DFT results

Compound & Space group & Case & Method & Remark & Result \\
\hline
ordered W$_{0.5}$Mo$_{0.5}$Ge$_{0.5}$Si$_{1.5}$ & P4mm & +1.5% biaxial strain parallel to (001) & LAK & - & DOS within ~0.2 eV of E$_{F}$ 0.071 states/eV per atom \\
HfMn$_{2}$Ta & P4/mmm & - & BEEF-vdW & - & DOS within ~0.2 eV of E$_{F}$ 0.778 states/eV per atom; mean Fermi speed 3.758 10⁵ m/s; spin polarization near E$_{F}$ -20.01 %; maximum local spin moment 0.310 μ_B \\
FePtNi4 & C2/m & +1.8% shear strain between [001] and [010] & DFT (PBEsol) & - & DOS within ~0.2 eV of E$_{F}$ 0.843 states/eV per atom; spin polarization near E$_{F}$ -56.04 %; maximum local spin moment 2.818 μ_B; strain energy E$_{s}$ 1.676 meV per atom; shear stress τ 2.615 GPa \\
Ti & R-3m & (11-20) surface, 7.2 Å film & HSE12s & - & DOS within ~0.2 eV of E$_{F}$ 0.573 states/eV per atom \\
Zr3Nb3Ir2 & Pmm2 & +2.25% shear strain between [100] and [001] & r2SCAN meta-GGA & - & DOS within ~0.2 eV of E$_{F}$ 0.811 states/eV per atom; strain energy E$_{s}$ 1.252 meV per atom; shear stress τ 0.990 GPa \\
Gd2CuO4 & I4/mmm & - & r2SCAN meta-GGA & - & DOS within ~0.2 eV of E$_{F}$ 0.098 states/eV per atom; spin polarization near E$_{F}$ -3.82 %; maximum local spin moment 6.746 μ_B \\
CoNiP & P4/nmm & -3% biaxial strain parallel to (100) & SCAN & doubtful: the average over energy may be far from the value at the Fermi level itself, and can even change the other way & DOS within ~0.2 eV of E$_{F}$ 0.156 states/eV per atom \\
AlMgNi$_{2}$ & P4/mmm & +0.75% uniaxial deformation along [110] & DFT (PBEsol) & - & DOS within ~0.2 eV of E$_{F}$ 0.538 states/eV per atom; mean Fermi speed 4.904 10⁵ m/s; strain energy E$_{s}$ 0.182 meV per atom; uniaxial normal stress (compression negative) 1.037 GPa \\
ordered Sn$_{0.3}$Si$_{0.7}$ & I-4m2 & -0.5% biaxial strain parallel to (001) & MS1 & - & DOS within ~0.2 eV of E$_{F}$ 0.092 states/eV per atom; strain energy E$_{s}$ 0.631 meV per atom; average in-plane stress (tensile positive) -0.748 GPa \\
Sc3Ni2Ga & P4/mmm & - & HSE06 hybrid DFT & - & DOS within ~0.2 eV of E$_{F}$ 0.445 states/eV per atom; Voigt–Reuss–Hill shear modulus 58.19 GPa; Young's modulus E in the Hill approximation 146.7 GPa; elastic tensor component C$_{11}$ 188.7 GPa; elastic tensor component C$_{12}$ 55.47 GPa; elastic tensor component C$_{13}$ 62.35 GPa \\
MoTa$_{5}$ & Cmmm & - & WC & - & DOS within ~0.2 eV of E$_{F}$ 1.128 states/eV per atom \\
CuIr$_{2}$Ta & I4/mmm & (001)-plane biaxial strain: +1.6%, cell clamped out of plane & r2SCAN meta-GGA & - & DOS within ~0.2 eV of E$_{F}$ 0.469 states/eV per atom; mean Fermi speed 5.678 10⁵ m/s; strain energy E$_{s}$ 12.69 meV per atom; average in-plane stress (tensile positive) 8.500 GPa \\